Calculations on Sc3Pd2Hg [#123] with BEEF-vdW yield a unit cell volume of 118.5 Å³ and a number of atoms in the cell of 6.
Calculations on LiCaCl3 [#36] with DFT (LDA) yield a unit cell volume (Z = 4) of 407.0 Å³.
Calculations on Ta2TiSi3C6 [#156] with HSE12s yield a unit cell volume (12 atoms) of 143.3 Å³.
With r2SCANh, we obtain for CaHgSi2P4 [#82] a unit cell volume of 353.1 Å³ and a number of formula units Z of 2.
With PET-MAD-S 1.6 (machine-learned potential), we obtain for Mg5S4Te [#119] a unit cell volume of 492.0 Å³, a number of atoms in the cell of 20 and a volume per atom of 24.60 Å³.
With DFT-r2SCAN, we obtain for NiCu2Zn [#139] a unit cell volume (8 atoms) of 92.32 Å³.
Calculations on Au2Al [#15] with DFT-r2SCAN yield a unit cell volume of 202.0 Å³ and a number of atoms in the cell of 12.
With PET-OMat-S (machine-learned potential), we obtain for MgSiSb2 [#156] a unit cell volume of 126.5 Å³ and a number of atoms in the cell of 4.